Q: What does PBE+D3(BJ) give for 1T-SnSe2 [P-3m1]?
A: The bulk modulus is 35 GPa.

Q: What does PET-MAD-S 1.6 (machine-learned potential) give for ScAlAs2 [P-4m2]?
A: The bulk modulus is 63 GPa.

Task: estimate the r2SCAN result for half-Heusler HfPtSn (ISPIN = 1).
Answer: bulk modulus 153 GPa

Q: What does PET-OMAD-S (machine-learned potential) give for carbon [Fd-3m]?
A: The bulk modulus is 424 GPa.
When it is measured, the bulk modulus is 442 GPa (diamond, isothermal).